PBEsol+DMFT predicts that Co5PdNi6 in Cmmm has an electronic heat capacity coefficient γ of 307.2 mJ/(mol K²).